DFT results

EAM (force field) predicts that Fe7Ni (I4/mmm) has a bulk modulus of 165 GPa.
r2SCAN gives CoBe5 (F-43m, no. 216) a bulk modulus of 154 GPa.
PET-OMat-S (machine-learned potential) predicts that TaNb3CN3 (P4mm) has a bulk modulus of 299 GPa.
HSE06 predicts that Sr3AsClBr2 (P4/mmm, no. 123) has a bulk modulus of 32 GPa.
r²SCAN+rVV10 gives Ag2CdSnTe3S (Cm) a bulk modulus of 46 GPa.
r2SCAN gives Ta8Au (I4/mmm, no. 139) a bulk modulus of 208 GPa.
r2SCAN gives Ca5Ag4Ga (P4/mmm, no. 123) a bulk modulus of 41 GPa.
r²SCAN+rVV10 predicts that Rb3Zn4InF12 (Im-3m, no. 229) has a bulk modulus of 88 GPa.
r2SCAN predicts that Sr2Zn2Ga3 (C2/m, no. 12) has a bulk modulus of 43 GPa.
r2SCAN gives LiSi11B6 (Pmna, no. 53) a bulk modulus of 106 GPa.
r2SCAN gives TiTaC (C2/m, no. 12) a bulk modulus of 209 GPa.
r2SCAN gives VAl13 (C2/m, no. 12) a bulk modulus of 95 GPa.